PbNiSr3O6 (R-3c, rhombohedral), substitutional fluorine impurity at the oxygen site (FO), 1 in 24 | HSE06 hybrid DFT | a 9.723 Å | c-axis lattice parameter 11.41 Å | mean distance between the dopant and its 2 nearest neighbours 2.374 Å | ΔV/V (per-atom volumes) 1.078 %
Cu6PdNi (P4/mmm, tetragonal) | r2SCAN meta-GGA | Fermi-level density of states 0.43 per eV per atom